Simulation summary

Crystal & Space group & Case & Method & Remark & Result \\
\hline
Nb₃V₃Pt₂ & R32, No. 155 & - & DFT (r2SCAN) & - & E_f -0.45 eV/atom \\
SrSi₇P₁₀ & P1, No. 1 & C_P, site 1a at 0.35 0.43 0.25 & hybrid DFT (HSE06) & further charges may be stable & (-1/0) CTL above the VBM 0.21 eV; (-1/0) CTL below the CBM 1.15 eV \\
indium(III) selenide (In₂Se₃) & Imm2, No. 44 & Inᵢ & r2SCAN+rVV10 with HSE06 band edges & further charges may be stable & (+1/+3) CTL above the VBM 0.88 eV; (+1/+3) CTL below the CBM 0.26 eV \\
GeAs2O7 & P-1 & at 300 K & DFT (r2SCAN) & - & percentage ratio of third-order to harmonic forces under classical thermal sampling 14; percentage of the inverse lifetime of heat-carrying phonons due to four-phonon collisions 16; tunnelling contribution as a percentage of thermal conductivity 5 \\
TaV₅W₆ & Immm, No. 71 & - & DFT (r2SCAN) & - & Fermi-level density of states 0.82 per eV per atom \\
YAgIn3 & I4mm & - & DFT (r2SCAN) & - & unscreened plasma frequency 3.86 eV; rms Fermi velocity ⟨v_F²⟩^(1/2) 8.36 ×10⁵ m/s; bulk resistivity × electron mean free path 29.7 ×10⁻¹⁶ Ω m²; minimum unscreened plasma frequency 2.46 eV; maximum plasma frequency 4.40 eV; product of resistivity and electron mean free path along the most favourable axis 23.6 ×10⁻¹⁶ Ω m² \\
Sr2ZnTiS5 & Cmc21 & S vacancy, site 4a at 0 0.28 0.04 & r2SCAN with HSE06 band edges & further charges may be stable; By its imaginary polar vibration the perfect crystal would distort at 0 K, and these numbers are for the undistorted form & zero-phonon line energy E_ZPL for capture of a hole by the defect with charge +1 0.91 eV; Franck–Condon shift for hole capture at charge +1 0.40 eV; avg. phonon energy (h⁺ capture at q = +1) 31 meV; lower bound on the Huang–Rhys factor S for hole capture in charge state +1 13.1; classical barrier for nonradiative hole capture in charge state +1 0.16 eV; vertical emission energy for radiative hole capture by the +1 state 0.51 eV \\
hexagonal LaSeF (101̄2) on top of tetragonal Si₃Ge (210) [diamond structure (310)] & - & - & r2SCAN+rVV10 with HSE06 band edges & - & valence band offset of LaSeF with respect to Si₃Ge -1.55 eV; conduction band offset of LaSeF with respect to Si₃Ge 0.0764 eV \\
Ca₂MnSeO₆ & I4/m, No. 87 & - & PET-OMat-S (machine-learned potential) & not the ground state & volume 11.7 Å^3/atom \\
KNOF2 & Pnma & (001) surface, ending in O over N, 2 F, K and O, from the bulk band edges & hybrid DFT (HSE06) & - & valence band maximum below the vacuum level 7.70 eV \\
HgPbP₁₄ & Pnma, No. 62 & S_P, site 8d at 0.14 0.05 0.14 & r2SCAN with HSE06 band edges & further charges may be stable & zero-phonon line energy E_ZPL for capture of a hole by the defect with charge -1 1.44 eV; Franck–Condon shift for hole capture at charge -1 0.45 eV; avg. phonon energy (h⁺ capture at q = -1) 15 meV; lower bound on the Huang–Rhys factor S for hole capture in charge state -1 30.8; classical barrier for nonradiative hole capture in charge state -1 0.54 eV; vertical emission energy for radiative hole capture by the -1 state 0.99 eV \\
film of PbFCl-type BaHCl (001) on hexagonal CdS (112̄0) & - & - & r2SCAN+rVV10 & - & work of interfacial separation 0.26 J/m²; minimum distance across the interface d_min 2.70 angstrom; interface dipole potential -0.40 eV \\
ordered Ga₀.₅Al₀.₅N(100) surface & Pmc2₁, No. 26 & outermost layer GaN, subsurface AlN and, on the other side, outermost layer AlN, subsurface GaN & DFT (r2SCAN) & - & average surface formation energy 2.23 J/m²; offset of occupied surface levels above the VB edge 0.14 eV; unoccupied surface-state depth (Ec − Ess) 0.36 eV; isotropic part of the mean tensile surface stress -0.9 N/m \\
potassium tetrahydridozincate (K₂ZnH₄) & Pnma, No. 62 & - & DFT (r2SCAN) & - & formation energy relative to the convex hull 0.0 meV per atom; cohesive energy of the solid 2.11 eV/atom; crystallographic density Dx 2.16 g/cm^3 \\
CsCeCu2Cl8 & C2/m & - & r2SCAN+U & - & Cu–Cl nearest-neighbor distance 2.16 angstrom; Ce–Cl nearest-neighbor distance 2.78 angstrom; Cs–Cl nearest-neighbor distance 3.44 angstrom \\
PbCdSeTe & R3m, No. 160 & As_Te, 1 in 7 & WC & - & calculated largest energy gap near the Fermi level 1.103 eV; calculated energy gap between occupied and unoccupied states 0.000 eV \\
Cs₃KTl₂H₆ & P3̄m1, No. 164 & - & r2SCAN+rVV10 & - & elastic stiffness constant C11 32.1 GPa; elastic stiffness constant C12 8.2 GPa; elastic stiffness constant C13 6.9 GPa; elastic stiffness constant C33 30.0 GPa; elastic stiffness constant C44 10.9 GPa; elastic stiffness constant C14 0.1 GPa \\
MgIn2Se2S2 & R-3m & - & r2SCAN+rVV10 & - & formation energy relative to the convex hull 9 meV per atom; cohesive energy of the solid 3.65 eV/atom; crystallographic density Dx 4.43 g/cm^3 \\
MgHfRuPt & F-43m & - & DFT (r2SCAN) & - & volume-normalized absorption cross section of a small nanosphere in water (400–700 nm) 18 μm²/μm³; volume-normalized absorption cross section of a small nanosphere in water (700–1350 nm) 4.6 μm²/μm³ \\
Sc3IrO & Pm-3m & - & DFT (r2SCAN) & - & reflectivity (450 nm) 50 %; reflectivity (550 nm) 44 %; reflectivity (633 nm) 46 %; reflectivity (650 nm) 45 % \\
BaFeTe₃ & Cmce, No. 64 & - & DFT (r2SCAN) & - & net magnetic moment μ 0.00 μ_B/atom \\
La₅Sc₄In₄ & I4/m, No. 87 & - & DFT (r2SCAN) & - & Fermi-level density of states 0.67 per eV per atom \\
PdRh₂Se₄ & Fd3̄m, No. 227 & V_Se⁰ & r2SCAN+rVV10 & - & total magnetic moment difference (cell with one vacancy minus perfect cell) 0.00 μ_B \\
LaPdPtIn₂ & P4/nmm, No. 129 & - & DFT (r2SCAN) & - & E_f -0.83 eV/atom \\